Within r2SCAN, orthorhombic Ti$_{2}$Co$_{2}$Pt (space group Cmcm) is found to have an energy above the convex hull of 54 meV/atom, a cohesive energy per atom of 5.41 eV/atom, a Fermi-level density of states of 0.42 per eV per atom, a bare electronic specific heat coefficient γ of 5.00 mJ/(mol K²), a ρ$_{calc}$ of 10.01 g/cm^3 and a spin-orbit-corrected formation energy per atom of -0.507 eV/atom. monoclinic NiRh$_{3}$Se$_{8}$ (space group C2/m) was studied in r2SCAN+rVV10, where its energy above the convex hull equals 51 meV/atom, its cohesive energy per atom equals 4.10 eV/atom, its Fermi-level density of states equals 0.47 per eV per atom, its bare electronic specific heat coefficient γ equals 13.2 mJ/(mol K²) and its ρ$_{calc}$ equals 7.25 g/cm^3. Within r2SCAN, tetragonal Y$_{5}$Ni$_{2}$Ga (space group I4/mcm) is found to have an energy above the convex hull of 25 meV/atom, a cohesive energy per atom of 4.47 eV/atom, a Fermi-level density of states of 0.93 per eV per atom, a bare electronic specific heat coefficient γ of 17.52 mJ/(mol K²) and a ρ$_{calc}$ of 5.54 g/cm^3. orthorhombic SrMgCu$_{2}$ (space group Pmmn) was studied in r2SCAN, where its energy above the convex hull equals 72 meV/atom, its cohesive energy per atom equals 2.86 eV/atom, its Fermi-level density of states equals 0.46 per eV per atom, its bare electronic specific heat coefficient γ equals 4.28 mJ/(mol K²) and its ρ$_{calc}$ equals 4.32 g/cm^3.